| compound | symmetry | functional | result |
|---|---|---|---|
| C24H42Br2N2S2Si2 | #2 | r2SCAN+rVV10 | field gradient Vzz (N) -8.71 ×10²¹ V/m²; field gradient's asymmetry (N) 0.07; quadrupole coupling size (N) 4.31 MHz; highest NQR line (N) 3.31 MHz; field gradient Vzz (Si) 3.43 ×10²¹ V/m²; field gradient's asymmetry (Si) 0.24 |
| CoCu2Sr2O2S2 | #139 | r2SCAN | field gradient Vzz (Sr) 0.85 ×10²¹ V/m²; field gradient's asymmetry (Sr) 0.72; quadrupole coupling size (Sr) 6.28 MHz; highest NQR line (Sr) 1.00 MHz; field gradient Vzz (Cu) 0.41 ×10²¹ V/m²; field gradient's asymmetry (Cu) 0.02 |
| PuCd2NaO6 | #146 | r2SCAN+U | field gradient Vzz (Na) 0.29 ×10²¹ V/m²; field gradient's asymmetry (Na) 0.00; quadrupole coupling size (Na) 0.726 MHz; highest NQR line (Na) 0.363 MHz |
| PdCo | #65 | r2SCAN | field gradient Vzz (Co) 2.31 ×10²¹ V/m²; field gradient's asymmetry (Co) 0.26; quadrupole coupling size (Co) 23.5 MHz; highest NQR line (Co) 5.00 MHz; field gradient Vzz (Pd) 1.79 ×10²¹ V/m²; field gradient's asymmetry (Pd) 0.99 |
| Al4Co5W | #123 | r2SCAN | field gradient Vzz (W) 10.7 ×10²¹ V/m²; field gradient's asymmetry (W) 0.00 |
| Mg2BiNa3O6 | #12 | r2SCAN | field gradient Vzz (Bi) 8.89 ×10²¹ V/m²; field gradient's asymmetry (Bi) 0.14; quadrupole coupling size (Bi) 90.7 MHz; highest NQR line (Bi) 15.1 MHz; field gradient Vzz (Mg) 0.65 ×10²¹ V/m²; field gradient's asymmetry (Mg) 0.06 |
| PdMg3Sr | #11 | r2SCAN | field gradient Vzz (Sr) -3.54 ×10²¹ V/m²; field gradient's asymmetry (Sr) 0.65; quadrupole coupling size (Sr) 26.1 MHz; highest NQR line (Sr) 4.19 MHz; field gradient Vzz (Pd) 6.72 ×10²¹ V/m²; field gradient's asymmetry (Pd) 0.02 |
| ReLi6O6 | #2 | r2SCAN | field gradient Vzz (Re) 8.45 ×10²¹ V/m²; field gradient's asymmetry (Re) 0.26; quadrupole coupling size (Re) 396 MHz; highest NQR line (Re) 117 MHz |
| VSe3 | #11 | r2SCAN+rVV10 | field gradient Vzz (V) 8.04 ×10²¹ V/m²; field gradient's asymmetry (V) 0.13; quadrupole coupling size (V) 10.1 MHz; highest NQR line (V) 2.16 MHz |
| Pd6TiCa | #123 | r2SCAN | field gradient Vzz (Ca) 0.33 ×10²¹ V/m²; field gradient's asymmetry (Ca) 0.00; quadrupole coupling size (Ca) 0.323 MHz; highest NQR line (Ca) 0.069 MHz; field gradient Vzz (Ti) -0.31 ×10²¹ V/m²; field gradient's asymmetry (Ti) 0.00 |
| CdMnSnCl6 | P-31c | r2SCAN+U+rVV10 | field gradient Vzz (Sn) -0.015 ×10²¹ V/m²; field gradient's asymmetry (Sn) 0.00; field gradient Vzz (Cl) -9.16 ×10²¹ V/m²; field gradient's asymmetry (Cl) 0.53; quadrupole coupling size (Cl) 18.1 MHz; highest NQR line (Cl) 9.47 MHz |
| Ag5LiBr8 | #82 | r2SCAN+rVV10 | field gradient Vzz (Li) 0.10 ×10²¹ V/m²; field gradient's asymmetry (Li) 0.00; quadrupole coupling size (Li) 0.099 MHz; highest NQR line (Li) 0.050 MHz |
| Sr8P5F | I-4 | r2SCAN+rVV10 | field gradient Vzz (F) -0.74 ×10²¹ V/m²; field gradient's asymmetry (F) 0.00 |
| SnCu2LaSb | #129 | r2SCAN | field gradient Vzz (Sb) 3.96 ×10²¹ V/m²; field gradient's asymmetry (Sb) 0.00; quadrupole coupling size (Sb) 52.0 MHz; highest NQR line (Sb) 15.6 MHz |
| BaRhPdSn2 | I-4m2 | r2SCAN | field gradient Vzz (Ba) -7.96 ×10²¹ V/m²; field gradient's asymmetry (Ba) 0.00; quadrupole coupling size (Ba) 45.4 MHz; highest NQR line (Ba) 22.7 MHz; field gradient Vzz (Rh) -1.02 ×10²¹ V/m²; field gradient's asymmetry (Rh) 0.00 |
| Ga4Pd4Ca3 | #217 | r2SCAN | field gradient Vzz (Ca) -5.52 ×10²¹ V/m²; field gradient's asymmetry (Ca) 0.00; quadrupole coupling size (Ca) 5.45 MHz; highest NQR line (Ca) 1.17 MHz; field gradient Vzz (Pd) -1.51 ×10²¹ V/m²; field gradient's asymmetry (Pd) 0.00 |
| GaPt2Ba | #166 | r2SCAN | field gradient Vzz (Ba) -16.9 ×10²¹ V/m²; field gradient's asymmetry (Ba) 0.00; quadrupole coupling size (Ba) 96.2 MHz; highest NQR line (Ba) 48.1 MHz; field gradient Vzz (Ga) 10.1 ×10²¹ V/m²; field gradient's asymmetry (Ga) 0.00 |
| La4Co3RuO12 | P-1 | r2SCAN+U | field gradient Vzz (Ru) 0.81 ×10²¹ V/m²; field gradient's asymmetry (Ru) 0.36; quadrupole coupling size (Ru) 9.04 MHz; highest NQR line (Ru) 2.65 MHz |
| C18H32Cl2N12O4Zn | #2 | r2SCAN+rVV10 | field gradient Vzz (Zn) 1.03 ×10²¹ V/m²; field gradient's asymmetry (Zn) 0.36; quadrupole coupling size (Zn) 3.05 MHz; highest NQR line (Zn) 0.894 MHz; field gradient Vzz (Cl) 1.85 ×10²¹ V/m²; field gradient's asymmetry (Cl) 0.19 |
| Ba2CuAsP | Cmc21 | r2SCAN+rVV10 | field gradient Vzz (Cu) 6.29 ×10²¹ V/m²; field gradient's asymmetry (Cu) 0.31; quadrupole coupling size (Cu) 33.5 MHz; highest NQR line (Cu) 17.0 MHz; field gradient Vzz (As) 12.4 ×10²¹ V/m²; field gradient's asymmetry (As) 0.62 |
| FeRh2Pd | P4/mmm | r2SCAN | field gradient Vzz (Fe) -0.95 ×10²¹ V/m²; field gradient's asymmetry (Fe) 0.50; field gradient Vzz (Rh) 0.84 ×10²¹ V/m²; field gradient's asymmetry (Rh) 0.06; field gradient Vzz (Pd) 2.18 ×10²¹ V/m²; field gradient's asymmetry (Pd) 0.24 |
| Ba2Au3Ga4Sn | P-4m2 | r2SCAN | field gradient Vzz (Ba) 3.91 ×10²¹ V/m²; field gradient's asymmetry (Ba) 0.91; quadrupole coupling size (Ba) 22.3 MHz; highest NQR line (Ba) 12.6 MHz; field gradient Vzz (Sn) -17.8 ×10²¹ V/m²; field gradient's asymmetry (Sn) 0.00 |
| LaCsP4O12 | #4 | r2SCAN | field gradient Vzz (Cs) -4.98 ×10²¹ V/m²; field gradient's asymmetry (Cs) 0.97; quadrupole coupling size (Cs) 0.413 MHz; highest NQR line (Cs) 0.080 MHz; field gradient Vzz (La) -9.14 ×10²¹ V/m²; field gradient's asymmetry (La) 0.85 |
| Gd4N2Se3 | C2/m | r2SCAN | field gradient Vzz (N) -1.97 ×10²¹ V/m²; field gradient's asymmetry (N) 0.27; quadrupole coupling size (N) 0.976 MHz; highest NQR line (N) 0.799 MHz |